| Compound | Space group | Theory | Result |
|---|---|---|---|
| Y4PdIn12 | Im-3m | r2SCAN | unscreened Drude plasma frequency ħω_p 3.20 eV; energy of the lowest plasmon mode 12.09 eV; Q_LSP (−ε′/ε″) at 633 nm 0.39; percentage of solar radiation absorbed by an opaque slab 32 %; fraction of daylight transmitted by a 10-nm-thick film 17 %; mean imaginary part of the interband dielectric function from 800 to 2500 nm 58 |
| Co2Si3P | P-4m2 | r2SCAN | unscreened Drude plasma frequency ħω_p 5.22 eV; lowest principal unscreened plasma frequency 5.11 eV; energy of the lowest plasmon mode 21.29 eV; percentage of solar radiation absorbed by an opaque slab 50 %; fraction of daylight transmitted by a 10-nm-thick film 42 %; hyperbolic bandwidth 0.00 eV |
| Co3RuAl4 | P4/mmm | r2SCAN | unscreened Drude plasma frequency ħω_p 4.07 eV; percentage of solar radiation absorbed by an opaque slab 45 %; fraction of daylight transmitted by a 10-nm-thick film 31 %; mean imaginary part of the interband dielectric function from 800 to 2500 nm 28 |
| La6Ir2Pt | P-31m | r2SCAN | unscreened Drude plasma frequency ħω_p 2.69 eV; lowest principal unscreened plasma frequency 2.50 eV; energy of the lowest plasmon mode 10.44 eV; Q_LSP (−ε′/ε″) at 633 nm 0.40; percentage of solar radiation absorbed by an opaque slab 46 %; fraction of daylight transmitted by a 10-nm-thick film 42 % |
| Ca6CuZn5 | Cmmm | r2SCAN | unscreened Drude plasma frequency ħω_p 5.07 eV; lowest principal unscreened plasma frequency 4.66 eV; energy of the lowest plasmon mode 9.67 eV; Q_LSP (−ε′/ε″) at 633 nm 0.59; percentage of solar radiation absorbed by an opaque slab 29 %; fraction of daylight transmitted by a 10-nm-thick film 46 % |
| HgPdIr2O6 | Cmmm | r2SCAN | unscreened Drude plasma frequency ħω_p 2.23 eV; lowest principal unscreened plasma frequency 1.67 eV; energy of the lowest plasmon mode 1.53 eV; optical transparency window width ΔE above the plasmon 0.00 eV; percentage of solar radiation absorbed by an opaque slab 63 %; fraction of daylight transmitted by a 10-nm-thick film 39 % |
| YGe | I41/amd | r2SCAN | unscreened Drude plasma frequency ħω_p 2.85 eV; lowest principal unscreened plasma frequency 2.32 eV; energy of the lowest plasmon mode 15.19 eV; percentage of solar radiation absorbed by an opaque slab 51 %; fraction of daylight transmitted by a 10-nm-thick film 27 %; hyperbolic bandwidth 0.00 eV |
| BaFeC | P4/nmm | r²SCAN+rVV10 | unscreened Drude plasma frequency ħω_p 2.12 eV; lowest principal unscreened plasma frequency 1.42 eV; energy of the lowest plasmon mode 9.79 eV; percentage of solar radiation absorbed by an opaque slab 56 %; fraction of daylight transmitted by a 10-nm-thick film 40 %; hyperbolic bandwidth 0.00 eV |
| Hf4Al2CN | P-3m1 | r2SCAN | unscreened Drude plasma frequency ħω_p 4.01 eV; lowest principal unscreened plasma frequency 3.64 eV; energy of the lowest plasmon mode 17.33 eV; percentage of solar radiation absorbed by an opaque slab 48 %; fraction of daylight transmitted by a 10-nm-thick film 29 %; hyperbolic bandwidth 0.00 eV |
| TiCr4Al | F-43m | r2SCAN | unscreened Drude plasma frequency ħω_p 4.09 eV; energy of the lowest plasmon mode 20.06 eV; Q_LSP (−ε′/ε″) at 633 nm 0.10; percentage of solar radiation absorbed by an opaque slab 34 %; fraction of daylight transmitted by a 10-nm-thick film 12 %; mean imaginary part of the interband dielectric function from 800 to 2500 nm 57 |
| Ba2Cu5Al5 | Amm2 | r2SCAN | unscreened Drude plasma frequency ħω_p 2.78 eV; lowest principal unscreened plasma frequency 2.56 eV; energy of the lowest plasmon mode 11.37 eV; Q_LSP (−ε′/ε″) at 633 nm 0.14; percentage of solar radiation absorbed by an opaque slab 41 %; fraction of daylight transmitted by a 10-nm-thick film 21 % |
| LaAg3Ga2 | Cmmm | r2SCAN | unscreened Drude plasma frequency ħω_p 5.41 eV; lowest principal unscreened plasma frequency 4.83 eV; energy of the lowest plasmon mode 11.51 eV; Q_LSP (−ε′/ε″) at 633 nm 0.37; percentage of solar radiation absorbed by an opaque slab 37 %; fraction of daylight transmitted by a 10-nm-thick film 28 % |
| ScRh6Sn4 | P-6m2 | r2SCAN | unscreened Drude plasma frequency ħω_p 3.04 eV; lowest principal unscreened plasma frequency 2.88 eV; energy of the lowest plasmon mode 15.77 eV; Q_LSP (−ε′/ε″) at 633 nm 0.09; percentage of solar radiation absorbed by an opaque slab 44 %; fraction of daylight transmitted by a 10-nm-thick film 28 % |
| Ca2Rh4PtSb3 | P-4m2 | r2SCAN | unscreened Drude plasma frequency ħω_p 3.20 eV; lowest principal unscreened plasma frequency 2.58 eV; energy of the lowest plasmon mode 13.99 eV; Q_LSP (−ε′/ε″) at 633 nm 0.35; percentage of solar radiation absorbed by an opaque slab 43 %; fraction of daylight transmitted by a 10-nm-thick film 31 % |
| CaCu5-type LaNi5 | P6/mmm | r2SCAN | unscreened Drude plasma frequency ħω_p 3.96 eV; lowest principal unscreened plasma frequency 3.69 eV; energy of the lowest plasmon mode 8.52 eV; Q_LSP (−ε′/ε″) at 633 nm 0.28; percentage of solar radiation absorbed by an opaque slab 37 %; fraction of daylight transmitted by a 10-nm-thick film 20 % |
| Y4Sb2AsTe | P2/m | r²SCAN+rVV10 | unscreened Drude plasma frequency ħω_p 3.62 eV; lowest principal unscreened plasma frequency 3.55 eV; energy of the lowest plasmon mode 0.96 eV; optical transparency window width ΔE above the plasmon 0.07 eV; percentage of solar radiation absorbed by an opaque slab 63 %; fraction of daylight transmitted by a 10-nm-thick film 41 % |
| Y2Pt5B | Cm | r2SCAN | unscreened Drude plasma frequency ħω_p 3.61 eV; lowest principal unscreened plasma frequency 2.92 eV; Q_LSP (−ε′/ε″) at 633 nm 0.04; percentage of solar radiation absorbed by an opaque slab 42 %; fraction of daylight transmitted by a 10-nm-thick film 24 %; hyperbolic bandwidth 0.00 eV |
| YbRh2Si2 | I4/mmm | r2SCAN | unscreened Drude plasma frequency ħω_p 3.99 eV; lowest principal unscreened plasma frequency 3.54 eV; energy of the lowest plasmon mode 16.94 eV; Q_LSP (−ε′/ε″) at 633 nm 0.10; percentage of solar radiation absorbed by an opaque slab 41 %; fraction of daylight transmitted by a 10-nm-thick film 30 % |
| Mg2Rh4InSn | P4/mmm | r2SCAN | unscreened Drude plasma frequency ħω_p 4.46 eV; energy of the lowest plasmon mode 17.35 eV; percentage of solar radiation absorbed by an opaque slab 45 %; fraction of daylight transmitted by a 10-nm-thick film 26 %; hyperbolic bandwidth 0.00 eV; mean imaginary part of the interband dielectric function from 800 to 2500 nm 23 |
| Mg7Zn3 | P63mc | r2SCAN | unscreened Drude plasma frequency ħω_p 4.56 eV; lowest principal unscreened plasma frequency 4.39 eV; energy of the lowest plasmon mode 11.33 eV; Q_LSP (−ε′/ε″) at 633 nm 1.5; percentage of solar radiation absorbed by an opaque slab 17 %; fraction of daylight transmitted by a 10-nm-thick film 18 % |
| Ti4InC2Bi | P-6m2 | r2SCAN | unscreened Drude plasma frequency ħω_p 3.97 eV; lowest principal unscreened plasma frequency 1.70 eV; energy of the lowest plasmon mode 15.73 eV; Q_LSP (−ε′/ε″) at 633 nm 0.10; percentage of solar radiation absorbed by an opaque slab 44 %; fraction of daylight transmitted by a 10-nm-thick film 28 % |
| MnPd2Cu | Fm-3m | r2SCAN | unscreened Drude plasma frequency ħω_p 5.53 eV; Q_LSP (−ε′/ε″) at 633 nm 0.46; percentage of solar radiation absorbed by an opaque slab 38 %; fraction of daylight transmitted by a 10-nm-thick film 29 %; mean imaginary part of the interband dielectric function from 800 to 2500 nm 33 |
| Hf6Si2P | P-62m | r2SCAN | unscreened Drude plasma frequency ħω_p 2.56 eV; lowest principal unscreened plasma frequency 1.71 eV; energy of the lowest plasmon mode 18.50 eV; percentage of solar radiation absorbed by an opaque slab 43 %; fraction of daylight transmitted by a 10-nm-thick film 18 %; hyperbolic bandwidth 0.00 eV |
| Ag6SnBi | Pmm2 | r2SCAN | unscreened Drude plasma frequency ħω_p 4.93 eV; lowest principal unscreened plasma frequency 4.52 eV; energy of the lowest plasmon mode 10.44 eV; Q_LSP (−ε′/ε″) at 633 nm 0.49; percentage of solar radiation absorbed by an opaque slab 33 %; fraction of daylight transmitted by a 10-nm-thick film 21 % |